First-principles data

PBE gives Cr9FeSi6 (I4/m) (remark: another spin order may be lower) a net magnetic moment of 10.4 μB/formula unit.

r²SCAN predicts that SrSc8Mg23 (P4/mmm) has a total magnetic moment per formula unit of 0.00 μB.